Computed values

PaPt2Al (10-10) surface (space group P6_3/mmc, No. 194) by r²SCAN => γ_surf 1.82 J m⁻²
SrCa2Pt9 (space group R-3m), Na substituting for Sr, 1 in 4 by vdW-DF2 => mean density of states in a window of roughly ±0.4 eV centred on E_F 0.571 states/eV per atom
AlSb (110)–VSi2 interface by r2SCAN with HSE06 band edges (remark: this method failed a lab check: a barrier's change between two contacts on one III–V crystal; this method failed a lab check: a barrier's change between two nitrides or other such compounds on Si or Ge) => Schottky barrier to the conduction band 0.76 eV, Schottky barrier to the valence band 0.81 eV
LaAg5 (space group F-43m) by HSE06 => ΔE_f -0.20 eV per atom